Calculated properties

We ran G0W0 with spin-orbit coupling on AsS3 (space group P1, no. 1) and found that its calculated electronic band gap is 3.08 eV.

When N4H18Te2O10F6S2 (space group P1, no. 1) is calculated with hybrid DFT (HSE06), the calculated electronic band gap is 6.14 eV.